At the DFT-HSE06 level, Cs2PbO3 (No. 63) shows an ε_inf of 3.54, an optical index n of 1.88, a birefringence δ of 0.145, a normal-incidence reflectivity from ε_∞ of 0.094 and an optical polarizability of 14.9 Å³ per formula unit. According to DD-RSH-CAM, a fluorine monovacancy (V_F) in RbZnBe3F9 (No. 188) (site 12l at 0.08 0.42 0.12) has a (+/0) thermodynamic transition level above the valence band edge of 10.53 eV, a (+/0) thermodynamic transition level below the conduction band edge of 3.55 eV, a (0/-) thermodynamic transition level above the valence band edge of 10.71 eV and a (0/-) thermodynamic transition level below the conduction band edge of 3.37 eV.